DFT results

At the r2SCAN shifted to the HSE06 gap level, TlRb3Te2O8 (space group P-3m1, No. 164) shows a refractive index at long wavelengths of 1.80, an electronic permittivity of 3.25, a refractive index at 589 nm of 1.86, a birefringence at long wavelengths of 0.048, a birefringence at 589 nm of 0.051 and a Abbe number of 17. At the MACE-MPA-0 (machine-learned potential) level, CaZnSi (space group P-6m2) shows a volume of 21.5 Å³ per atom. According to r2SCAN + spin-orbit coupling, holes in orthorhombic diarsenic pentoxide (remark: The holes are so heavy that they may hop rather than move in bands, which the calculation assumes) has a Seebeck coefficient at 600 K (doping 1e+18 per cm³) of 800 μV/K, a Seebeck coefficient at 600 K (doping 1e+19 per cm³) of 602 μV/K, a Seebeck coefficient at 600 K (doping 1e+20 per cm³) of 403 μV/K and a Seebeck coefficient at 600 K (doping 1e+21 per cm³) of 203 μV/K. According to HSE06 hybrid DFT, chlorine incorporated on the oxygen sublattice in LuYO4 (space group Cm, No. 8) (Wyck. 2a, frac. coords. 0.59 0 0.78) has a transition level above valence band (+1/0) of 2.35 eV, a transition level below conduction band (+1/0) of 3.51 eV, a transition level above valence band (0/-1) of 2.66 eV and a transition level below conduction band (0/-1) of 3.19 eV. According to r2SCAN and r2SCAN+rVV10, CaN3H13B2 (space group P2_1/c, No. 14) has a static dielectric constant of 5.6. According to an estimate of Ce³⁺'s light (r2SCAN+U ΔSCF and a learned potential's force constants, scaled to measurement), CaZnS2O8 (space group C2/m, No. 12) has an estimated energy of Ce³⁺'s 5d-4f emission of 3.90 eV. At the r2SCAN meta-GGA level, the 193Ir Mössbauer spectrum of Sc4Ni2Ir (space group R-3m) shows an isomer shift against Ir metal (Ir) of 2.00 mm/s. At the r2SCAN+U shifted to the HSE06 gap level, Mn2V3SbP6O24 (space group P1, No. 1) shows a refractive index at 589 nm (at 24° from b) of 1.71, a refractive index at 589 nm (at 55° from c) of 1.71 and a refractive index at 589 nm (at 23° from a) of 1.75. At the r2SCAN meta-GGA level, NaTlCaO3 (space group P21/m) shows a volume of 13.7 Å³ per atom. According to r2SCAN+rVV10, γ-indium sesquiselenide has a percent change of axes for 1 percent of volume (a) of 0.28 and a percent change of axes for 1 percent of volume (c) of 0.43. At the r2SCAN+rVV10 level, germanium(II) fluoride (GeF2) (space group Pnma, No. 62) shows an elastic constant (C11) of 36.2 GPa, an elastic constant (C12) of 12.3 GPa, an elastic constant (C13) of 8.4 GPa, an elastic constant (C22) of 63.5 GPa, an elastic constant (C23) of 8.9 GPa and an elastic constant (C33) of 30.0 GPa. According to r2SCAN meta-GGA, Ga4RuNiY2 (space group Amm2, No. 38) has an interband ε2 (0.5 eV) of 88, an interband ε2 (0.75 eV) of 41, an interband ε2 (1 eV) of 30, an interband ε2 (1.25 eV) of 23, an interband ε2 (1.5 eV) of 19 and an interband ε2 (2 eV) of 19. At the r2SCAN meta-GGA level, iron monostannide (FeSn) (space group Pmma, No. 51) shows a magnetic moment of 1.27 μB per atom. According to HSE06 hybrid DFT, Sr2ZnP2 (space group Ibam) has an electronic permittivity of 7.59, a refractive index of 2.75, a birefringence of 0.196, a reflectance below the gap of 0.218 and an electronic polarisability of 20.3 Å³ per formula unit. According to HSE06 hybrid DFT, a pair made of oxygen in an interstitial position and aluminum incorporated on the silicon sublattice in 4H-carborundum has a net spin moment (charge +1) of 0 μB, a net spin moment (charge 0) of 1 μB, a net spin moment (charge -1) of 0 μB and a net spin moment (charge -3) of 0 μB. According to r2SCAN + spin-orbit coupling, Co8Si (space group I4/mmm, No. 139) has a spin magnetisation of 1.63 T. At the r2SCAN+U level, Co2TlCs3F8 (space group P-3m1, No. 164) shows a sizes of spin moments (with spin-orbit coupling, Co) of 2.49 μB. According to r2SCAN+rVV10, Tl2CsBrF2 (space group P2_1/m, No. 11) has a hole mass (along b) of 2.2 m_e, a hole mass (at 8° from the normal to the bc plane) of 2.8 m_e and a hole mass (at 8° from c) of 5.9 m_e. At the r2SCAN shifted to the HSE06 gap level, CaBe2(PO4)2 (space group P21/c) shows an onset of direct absorption at 1 per μm of 8.73 eV, a theoretical onset above band gap of 0.85 eV, an onset of direct absorption at 10 per μm of 9.17 eV, a direct absorption at 589 nm of 0.00 per μm and an efficiency of an ideal solar cell 0.5 μm thick by direct absorption of 0.0 %. At the r2SCAN meta-GGA level, the (101) surface of BiGaPt2Ti2 (space group I-42d, No. 122) (terminated by a half layer of Pt, with TiBi beneath) shows a surface energy of 1.57 J/m². At the r2SCAN+rVV10 with HSE06 band edges level, Si on Sb's site in SbOF3 (space group P-1) (site 2i at 0.03 0.03 0.21) (remark: further charges may be stable) shows a unpaired electrons (charge 0) of 1 and a unpaired electrons (charge -1) of 0.00. According to r2SCAN meta-GGA, In4Zr2Sc3 (space group C2/m, No. 12) has a magnetic moment of 0.00 μB per atom. At the r2SCAN+rVV10 level, 1T-SiTe2 (space group P-3m1) shows a bulk modulus of 33 GPa. According to r2SCAN meta-GGA, Au2YO4 (space group C2/c, No. 15) has a field gradient Vzz (Y) of -1.69 ×10²¹ V/m² and a field gradient's asymmetry (Y) of 0.64. According to HSE06 hybrid DFT, PrRbSe2 (space group R-3m, No. 166) (remark: 4f levels left out) has a theoretical least direct gap of 3.22 eV. According to vdW-DF2, YCu4Ga (space group Cmmm) (remark: doubtful: it includes the strain energy of another functional's geometry) has a formation energy of -0.19 eV per atom. At the r2SCAN meta-GGA level, barium hexafluoridorhodate(IV) (BaRhF6) (space group Fm-3m, No. 225) shows a magnetic moment of 0.00 μB per atom. At the r2SCAN+rVV10 level, K2Sc2Bi2S (space group I4/mmm) shows a reflectance (450 nm) of 41 %, a reflectance (550 nm) of 38 %, a reflectance (633 nm) of 34 % and a reflectance (650 nm) of 34 %. According to r2SCAN+rVV10, Ag2PoSe3 (space group C2/c) has a plasma frequency of 1.57 eV, a rms Fermi velocity of 3.94 ×10⁵ m/s, a resistivity times mean free path of 84.8 ×10⁻¹⁶ Ω m², a lowest plasma frequency of 0.90 eV, a highest plasma frequency of 1.92 eV and a resistivity times mean free path along best axis of 58.6 ×10⁻¹⁶ Ω m². At the r2SCAN meta-GGA level, TaLiH4 (space group P4/mmm, No. 123) shows a nearest neighbours (Ta–H) of 1.93 Å and a nearest neighbours (Li–H) of 1.97 Å. According to HSE06 + spin-orbit coupling, Ag2HgGeS4 (space group I-42m) has a undoped conductivity over relaxation time (a, 900 K) of 0.0044 ×10¹⁸ per Ω m s and a undoped conductivity over relaxation time (c, 900 K) of 0.0036 ×10¹⁸ per Ω m s. According to r2SCAN meta-GGA, Zn3Pd2Ti2 (space group C2/m, No. 12) has an absorption of a small sphere in water (400 to 700 nm) of 17 μm²/μm³ and an absorption of a small sphere in water (700 to 1350 nm) of 4.2 μm²/μm³.